First-principles data

Calculations on NaGe3P3 (Pmc21) (at 300 K) with r2SCAN meta-GGA yield a median phonon MFP for thermal transport of 28 nm, a median vg of heat-carrying phonons of 2.3 km s⁻¹ and a median τph (heat carriers) of 11 ps. Calculations on Cs₂Ba₂US₆ (C2/m) (absolute temperature 300 K) with r2SCAN+rVV10 yield a median phonon MFP for thermal transport of 13 nm, a median vg of heat-carrying phonons of 1.5 km s⁻¹ and a median τph (heat carriers) of 8.3 ps. Calculations on In7AlSb8 (F-43m) (at 300 K) with r2SCAN+rVV10 yield a median phonon MFP for thermal transport of 260 nm, a median vg of heat-carrying phonons of 1.9 km s⁻¹ and a median τph (heat carriers) of 130 ps. Calculations on LaPtSbO₆ (P312) (absolute temperature 300 K) with r2SCAN meta-GGA yield a median phonon MFP for thermal transport of 36 nm, a median vg of heat-carrying phonons of 2.6 km s⁻¹ and a median τph (heat carriers) of 14 ps. Calculations on Ca₂SF₂ (P3̄m1) (absolute temperature 300 K) with r2SCAN meta-GGA yield a median phonon MFP for thermal transport of 13 nm, a median vg of heat-carrying phonons of 3.5 km s⁻¹ and a median τph (heat carriers) of 3.4 ps. With r2SCAN+rVV10, we obtain for RbMgAuSe₂ (Cmme) (absolute temperature 300 K) a median phonon MFP for thermal transport of 2.4 nm, a median vg of heat-carrying phonons of 1.4 km s⁻¹ and a median τph (heat carriers) of 2.9 ps. Calculations on Ba2Cu2O5 (Pna21) (at 600 K) with r2SCAN meta-GGA yield a median phonon MFP for thermal transport of 17 nm, a median vg of heat-carrying phonons of 1.7 km s⁻¹ and a median τph (heat carriers) of 8.0 ps. With r2SCAN+rVV10, we obtain for Al2SbAs (P-4m2) (at 300 K) a median phonon MFP for thermal transport of 270 nm, a median vg of heat-carrying phonons of 2.6 km s⁻¹ and a median τph (heat carriers) of 110 ps. With r2SCAN meta-GGA, we obtain for Ba₃TeO₆ (R3̄) (absolute temperature 300 K) a median phonon MFP for thermal transport of 43 nm, a median vg of heat-carrying phonons of 2.1 km s⁻¹ and a median τph (heat carriers) of 18 ps. With r2SCAN meta-GGA, we obtain for corundum-type Mg₄Ta₂O₉ (absolute temperature 300 K) a median phonon MFP for thermal transport of 71 nm, a median vg of heat-carrying phonons of 3.6 km s⁻¹ and a median τph (heat carriers) of 17 ps. Calculations on FeF3 (Fd-3m) (at 600 K) with r2SCAN+U yield a median phonon MFP for thermal transport of 13 nm, a median vg of heat-carrying phonons of 3.1 km s⁻¹ and a median τph (heat carriers) of 4.0 ps. Calculations on BaSr₂TiO₅ (Immm) (absolute temperature 300 K) with r2SCAN meta-GGA yield a median phonon MFP for thermal transport of 7.2 nm, a median vg of heat-carrying phonons of 2.7 km s⁻¹ and a median τph (heat carriers) of 2.9 ps. Calculations on Pb3O4 (P42/mbc) (at 300 K) with r2SCAN meta-GGA yield a median phonon MFP for thermal transport of 15 nm, a median vg of heat-carrying phonons of 1.6 km s⁻¹ and a median τph (heat carriers) of 11 ps. Calculations on RbCuHfSe₂S (Cmcm) (absolute temperature 300 K) with r2SCAN meta-GGA yield a median phonon MFP for thermal transport of 15 nm, a median vg of heat-carrying phonons of 2.0 km s⁻¹ and a median τph (heat carriers) of 8.3 ps. Calculations on Bi₂FePd₃O₈ (P1̄) (absolute temperature 600 K) with r2SCAN+U yield a median phonon MFP for thermal transport of 13 nm, a median vg of heat-carrying phonons of 2.2 km s⁻¹ and a median τph (heat carriers) of 5.9 ps. Calculations on Y₂CoGeO₆ (P2₁/c) (absolute temperature 600 K) with r2SCAN+U yield a median phonon MFP for thermal transport of 19 nm, a median vg of heat-carrying phonons of 3.5 km s⁻¹ and a median τph (heat carriers) of 4.3 ps. Calculations on Li₆WN₄ (P4₂/nmc) (absolute temperature 600 K) with r2SCAN meta-GGA yield a median phonon MFP for thermal transport of 19 nm, a median vg of heat-carrying phonons of 3.8 km s⁻¹ and a median τph (heat carriers) of 5.2 ps. With r2SCAN meta-GGA, we obtain for hexagonal Mn₃Ge (absolute temperature 300 K) a median phonon MFP for thermal transport of 9.5 nm, a median vg of heat-carrying phonons of 2.2 km s⁻¹ and a median τph (heat carriers) of 4.5 ps. With r2SCAN meta-GGA, we obtain for NaCaAsO4 (Pnma) (at 300 K) a median phonon MFP for thermal transport of 23 nm, a median vg of heat-carrying phonons of 2.9 km s⁻¹ and a median τph (heat carriers) of 7.4 ps. Calculations on CoGeTe₃ (R3̄) (absolute temperature 600 K) with r2SCAN+rVV10 yield a median phonon MFP for thermal transport of 61 nm, a median vg of heat-carrying phonons of 2.4 km s⁻¹ and a median τph (heat carriers) of 25 ps. With r2SCAN meta-GGA, we obtain for Y₂Se₂S (Cmcm) (absolute temperature 600 K) a median phonon MFP for thermal transport of 3.3 nm, a median vg of heat-carrying phonons of 2.1 km s⁻¹ and a median τph (heat carriers) of 1.8 ps. Calculations on BaNiF₅ (P2₁2₁2₁) (absolute temperature 600 K) with r2SCAN+U yield a median phonon MFP for thermal transport of 6.4 nm, a median vg of heat-carrying phonons of 2.1 km s⁻¹ and a median τph (heat carriers) of 2.8 ps. With r2SCAN+U, we obtain for NiSeO₃ (Pnma) (absolute temperature 300 K) a median phonon MFP for thermal transport of 22 nm, a median vg of heat-carrying phonons of 3.1 km s⁻¹ and a median τph (heat carriers) of 6.6 ps. Calculations on SrCu2O3 (Cmmm) (at 300 K) with r2SCAN meta-GGA yield a median phonon MFP for thermal transport of 20 nm, a median vg of heat-carrying phonons of 3.3 km s⁻¹ and a median τph (heat carriers) of 6.3 ps.